Formula; Symmetry; Theory; Result
Bi2O2Se; I4/mmm; DFT-r2SCAN; "volume of the conventional unit cell (10 atoms) 186.2 Å³; volume per atom 18.62 Å³"
FeAsO4; P3121; r2SCAN+U; "unit cell volume 265.3 Å³; number of formula units Z 3"
ScCu₂InO₄; No. 12; PBE+U; unit cell volume (Z = 2) 219.9 Å³
Y2Al3N5; Immm; DFT-r2SCAN; "cell volume 222.5 Å³; number of atoms in the cell 20"
TlPb₂BrCl₆; No. 14; r2SCAN+rVV10; "unit cell volume 1093 Å³; number of atoms in the cell 40"
CaGa₂Si₂O₈; No. 165; MACE-MPA-0 (machine-learned potential); "conventional cell volume 359.6 Å³; number of formula units Z 2; volume per atom 13.83 Å³"
Zr3NiBi; P21/m; DFT-r2SCAN; "unit cell volume 213.1 Å³; number of atoms in the cell 10"
ZrV2CN2; P3m1; DFT-PBEsol; "unit cell volume 58.29 Å³; number of formula units Z 1; volume per atom 9.716 Å³"
NbFeSb; F-43m; DFT-PBEsol; "cell volume 206.5 Å³; number of atoms in the cell 12; volume per atom 17.21 Å³"
In₈As₇PS₃₂; No. 82; HSEsol; "volume of the conventional unit cell (96 atoms) 2417 Å³; volume per atom 25.18 Å³"
ordered In₀.₇₅Ga₀.₂₅N; No. 166; DFT-r2SCAN; cell volume V (hexagonal axes, 24 atoms) 284.5 Å³
InGa₂Sb₃; No. 186; DFT-PBE; cell volume V (12 atoms) 386.4 Å³
LiNa2CuO2; I4/mmm; AM05; "cell volume 170.3 Å³; number of formula units Z 2"
LiLa₃GeS₇; No. 173; r2SCAN+rVV10; "unit cell volume 539.5 Å³; number of formula units Z 2"
Li3VO4; I-43m; DFT-HSE06; "volume of the conventional unit cell 533.8 Å³; number of atoms in the cell 64"
eitelite Na₂Mg(CO₃)₂; -; AM05; conventional cell volume (hexagonal axes, 33 atoms) 353.1 Å³